DFT results

GdKCs4Te4 (space group I222) / DFT (PBE) / cell volume (20 atoms): 1097 Å³
β-MoAg2O4 / r2SCAN+U / cell volume: 805.3 Å³ / number of formula units Z: 8 / volume per atom: 14.38 Å³
Cr2Ni3Rh3 (space group Pmmm) / r2SCAN meta-GGA / cell volume: 99.52 Å³ / number of atoms in the cell: 8
S4N4 (space group I-42m) / r2SCAN meta-GGA / cell volume (16 atoms): 324.8 Å³
In2PAs (space group F-43m) / DFT (PBEsol) / cell volume: 1714 Å³ / number of formula units Z: 16 / volume per atom: 26.79 Å³
MoTiP2 (space group P-6m2) / r2SCAN meta-GGA / cell volume: 59.16 Å³ / number of formula units Z: 1 / volume per atom: 14.79 Å³
PtSrSe2 (space group P2_1/c) / r2SCAN meta-GGA / cell volume (80 atoms): 2083 Å³
K6Si2H5S4F (space group C2) / HSE06 hybrid DFT / cell volume (Z = 2): 828.4 Å³ / volume per atom: 23.01 Å³
NbSiAs (space group P4/nmm) / r2SCAN+SOC / cell volume (6 atoms): 97.20 Å³
Ti2SnPb3O9 (space group P4mm) / DFT (PBEsol) / cell volume: 193.3 Å³ / number of formula units Z: 1 / volume per atom: 12.88 Å³
ZnO (space group I4/m) / r2SCAN meta-GGA / cell volume: 225.9 Å³ / number of atoms in the cell: 16
AlBeAcO4 (space group I-4) / r2SCAN meta-GGA / cell volume: 187.9 Å³ / number of formula units Z: 2
Li4B3C5 (space group Pmm2) / DFT (PBEsol) / cell volume (12 atoms): 87.36 Å³
GaZnNb4C2 (space group P-6m2) / N12 / cell volume: 113.4 Å³ / number of atoms in the cell: 8 / volume per atom: 14.18 Å³
MnSeO4 (space group Pnma) / r2SCAN+U / cell volume: 325.4 Å³ / number of formula units Z: 4 / volume per atom: 13.56 Å³
PdHf5 (space group P4/mmm) / vdW-DF3-opt1 / cell volume (6 atoms): 120.8 Å³ / volume per atom: 20.13 Å³
VPd2Ag (space group Cmmm) / BEEF-vdW / cell volume (Z = 2): 125.9 Å³
ZrAgZn4 (space group F-43m) / vdW-DF-C09 / cell volume (Z = 4): 366.5 Å³
BaAgCuBi2 (space group P4/nmm) / DFT-LDA / cell volume: 257.6 Å³ / number of atoms in the cell: 10 / volume per atom: 25.76 Å³
Nb5TaN10 (space group Cm) / MACE-MPA-0 (machine-learned potential) / cell volume: 421.2 Å³ / number of formula units Z: 2
C2H4N2S2 (space group P21/c) / r2SCAN+D3(BJ) / cell volume (Z = 2): 242.5 Å³
Y5Si3Ge (space group P63/mcm) / PET-MAD-S 1.6 (machine-learned potential) / cell volume (Z = 2): 427.4 Å³ / volume per atom: 23.75 Å³
Al20Ti2La (space group Fd-3m) / optB86b-vdW / cell volume (Z = 8): 3187 Å³ / volume per atom: 17.32 Å³
MgCd2HgS4 (space group I-42m) / PET-OMat-S (machine-learned potential) / cell volume: 408.4 Å³ / number of formula units Z: 2
Nb2Lu3C5 (space group R-3m) / r2SCAN meta-GGA / cell volume (hexagonal axes, Z = 3): 385.8 Å³
Al2Tl4MgCa2 (space group C2/m) / DFT (PBEsol) / cell volume (18 atoms): 445.5 Å³ / volume per atom: 24.75 Å³
manganochromite (Cr2MnO4) / r2SCAN+U / cell volume (Z = 8): 603.7 Å³
Sc3FeZn2 (space group P4/mmm) / r2SCAN meta-GGA / cell volume (6 atoms): 107.4 Å³
CuAg4 (space group R-3m) / DFT (PBEsol) / cell volume (hexagonal axes): 235.3 Å³ / number of atoms in the cell: 15
Al6CuIr (space group P-6m2) / PET-OMat-S (machine-learned potential) / cell volume: 125.4 Å³ / number of atoms in the cell: 8 / volume per atom: 15.68 Å³
VHf8 (space group I4/mmm) / MACE-MPA-0 (machine-learned potential) / cell volume: 388.2 Å³ / number of formula units Z: 2
Rh2Fe2SrBaP4 (space group C222) / r2SCAN meta-GGA / cell volume: 365.6 Å³ / number of formula units Z: 2 / volume per atom: 18.28 Å³